Computed values

Q: What does DFT (r2SCAN) give for NbGaSb (niobium gallium antimonide) in P4/nmm, no. 129?
A: The shear modulus is 84.6 GPa, the Young's modulus is 207 GPa, the Poisson ratio is 0.22, the density is 8.16 g/cm³, the hydrostatic bulk modulus is 126 GPa and the universal anisotropy index is 0.47.

Q: What does r2SCAN with HSE06 band edges give for a substitutional S impurity at the F site in lithium hexafluoroarsenate (LiAsF$_6$) in R$\bar{3}$, no. 148 (remark: further charges may be stable)?
A: The emission width at 300 K (hole capture at charge -1) is 0.74 eV.

Task: estimate the r2SCAN+rVV10 result for the Nb-In-Bi compound Nb$_3$InBi in P4mm, no. 99.
Answer: density 9.45 g/cm³, energy above competing phases 66 meV/atom, cohesive energy 5.13 eV/atom and states at Fermi level 0.58 per eV per atom

Q: What does r2SCAN+rVV10 give for a zircon-type HfSiO$_4$(101)/cubic InSb(110) stack?
A: The work of separation is 0.472 J/m², the shortest distance across is 2.38 Å and the interface dipole is -0.521 eV.

Q: What does hybrid DFT (HSE06) give for a random alloy of Sc0.25In0.75NbO4 in P2/c?
A: The computed band gap is 4.88 eV.

Task: estimate the DFT (r2SCAN) result for NaZn5 in P6/mmm.
Answer: field gradient Vzz (Na) 0.36 ×10²¹ V/m², field gradient's asymmetry (Na) 0.00, quadrupole coupling size (Na) 0.911 MHz and highest NQR line (Na) 0.456 MHz

Task: estimate the SevenNet-l3i5 (machine-learned potential) result for Cs$_2$ZnCl$_4$F in P4/mmm, no. 123 (remark: doubtful: the cell and its end members may not have kept one structure).
Answer: energy of mixing from Cs2ZnF5 and Cs2ZnCl5 in the P4/mmm structure -6.671 meV/atom

Task: estimate the hybrid DFT (HSE06) result for KLaP$_2$S$_6$ in P2$_1$/c, no. 14.
Answer: computed least direct gap 3.99 eV and computed band gap with spin-orbit coupling 3.95 eV

Task: estimate the r2SCAN+U result for GaVO$_3$ (gallium vanadium oxide) in P2$_1$/m, no. 11.
Answer: net magnetic moment 0.00 μB/atom

Q: What does DFT-PBEsol give for Al substituting for Nb (5-fold site) in γ-Nb4N3 in I4/mmm (1 in 20)?
A: The density of states within about 0.4 eV of the Fermi level is 0.402 states/eV per atom.

Task: estimate the DFT (r2SCAN) result for hexagonal yttrium oxysulfide.
Answer: strongest Raman line 437 cm-1, strongest Raman line percent of area 35, strongest Raman line efficiency 110 ×10⁻⁹ per cm per sr, total Raman efficiency 330 ×10⁻⁹ per cm per sr and mean electronic permittivity 4.73

Q: What does DFT (r2SCAN) give for the Mg-Sn compound Mg$_5$Sn$_6$ in Immm, no. 71?
A: The wavelength (dip in reflectance) is 460 nm and the reflectance (dip in reflectance) is 41 %.

Task: estimate the SevenNet-0 (machine-learned potential) result for Cd5STe4 in R3m.
Answer: volume 34.3 Å³/atom

Task: estimate the DFT (r2SCAN) result for the Sc-Rh-Pd compound Sc$_2$RhPd in P4/mmm, no. 123.
Answer: width of hyperbolic range 0.00 eV and mean interband ε2 from 800 to 2500 nm 26

Q: What does DFT-PBEsol give for lithium tetraselenophosphate (Li$_3$PSe$_4$) in Pmn2$_1$, no. 31 (remark: without LO-TO splitting)?
A: The highest zone-center phonon frequency is 444 cm-1.

Q: What does DFT (r2SCAN) give for the La-Ru-Ir compound La$_6$RuIr in R$\bar{3}$, no. 148?
A: The permittivity at 633 nm (ε1) is -4.3 and the permittivity at 633 nm (ε2) is 18.

Task: estimate the hybrid DFT (HSE06) result for S vacancy in BaAgScS3 in Pnma (site 4c at 0.11 0.25 0.86) (remark: further charges may be stable).
Answer: transition level above valence band (+2/0) 0.53 eV and transition level below conduction band (+2/0) 1.35 eV

Task: estimate the DFT (r2SCAN) result for the Nb-V-Au compound NbVAu$_2$ in P4/mmm, no. 123 (+1.5% equibiaxial strain in (110)).
Answer: lattice constant a 3.945 Å, lattice constant c 4.245 Å, density 13.52 g/cm³, mean distance to the nearest neighbour 2.744 Å, shortest distance from V to its first shell of neighbours 2.744 Å and longest distance from V to its first shell of neighbours 2.898 Å

Q: What does DFT (r2SCAN) give for CdAlBO$_4$ in I$\bar{4}$, no. 82?
A: The formation energy is -2.49 eV/atom.

Task: estimate the r2SCAN+U result for Ba$_2$V$_3$O$_9$ (barium vanadium oxide) in P2$_1$, no. 4.
Answer: elastic constant (C11) 57.1 GPa, elastic constant (C12) 51.9 GPa, elastic constant (C13) 22.2 GPa, elastic constant (C22) 118 GPa, elastic constant (C23) 46.4 GPa and elastic constant (C33) 128 GPa

Task: estimate the DFT (r2SCAN) result for hexagonal perovskite rubidium magnesium hydride.
Answer: distance to the next valence band 0.29 eV

Q: What does DFT (r2SCAN) give for BaPtTaO6 in P312?
A: The electrons per atom (filled shells, O 2p) is 4.9 and the band centre from the Fermi level (filled shells, O 2p) is -3.02 eV.

Task: estimate the DFT (r2SCAN) result for In$_3$AlO$_6$ (indium aluminum oxide) in R$\bar{3}$, no. 148 (evaluated at temperature T = 300 K).
Answer: lattice thermal conductivity (a) 14 W/(m K), lattice thermal conductivity (b) 14 W/(m K) and lattice thermal conductivity (c) 11 W/(m K)

Task: estimate the r2SCAN+rVV10 result for Al$_4$SbAs$_3$ in P$\bar{4}$3m, no. 215.
Answer: electron density of states mass 0.21 m_e, effective density of conduction states at 300 K 2.5e+18 per cm³, distance to the next conduction band 0.60 eV, hole mass 0.48 m_e, hole density of states mass 1.7 m_e and effective density of valence states at 300 K 5.6e+19 per cm³

Task: estimate the r2SCAN+rVV10 result for Tl3ScPu2S6 in C2/m.
Answer: mean Bader basin volume (Tl) 29.4 Å³, mean Bader basin volume (Sc) 10.5 Å³, mean Bader basin volume (Pu) 20.3 Å³ and mean Bader basin volume (S) 27.9 Å³

Q: What does hybrid DFT (HSE06) give for Sr$_4$Zr$_3$O$_{10}$ (strontium zirconium oxide) in I4/mmm, no. 139 (ε_[110] = +2%, uniaxial)?
A: The computed smallest direct gap is 5.035 eV.

Q: What does G0W0@r2SCAN (with r2SCAN's spin-orbit coupling added) give for AlGeTe$_3$ in P$\bar{3}$1m, no. 162?
A: The computed least direct gap by G0W0 with spin-orbit coupling is 1.75 eV and the computed excess of the least direct gap over the band gap by G0W0 with spin-orbit coupling is 0.09 eV.

Q: What does DFT-PBEsol give for Ba$_4$SSe$_3$ in P4/mmm, no. 123 (remark: without LO-TO splitting)?
A: The highest zone-center phonon frequency is 192 cm-1.

Q: What does r2SCAN+U give for WBO$_3$ in R$\bar{3}$c, no. 167?
A: The density is 7.89 g/cm³ and the energy above competing phases is 32 meV/atom.

Task: estimate the r2SCAN+U result for the (110) face of nickel niobate (NiNb$_2$O$_6$) in P4$_2$/mnm, no. 136 (terminated by 2 O, with O beneath, from the bulk band edges).
Answer: surface electron affinity 5.03 eV

Task: estimate the HSE12s result for the (110) surface of NbNi2Sn in Fm-3m (8.7 Å film).
Answer: computed band gap 0.00 eV
As measured, bulk NbNi2Sn (Heusler, Fm-3m) has a band gap of 0 eV (a metal, no gap).

Task: estimate the DFT (r2SCAN) result for SrCaBiSbO$_6$ in P222, no. 16.
Answer: nearest neighbours (Sb–O) 1.99 Å, nearest neighbours (Bi–O) 2.26 Å, nearest neighbours (Ca–O) 2.29 Å and nearest neighbours (Sr–O) 2.50 Å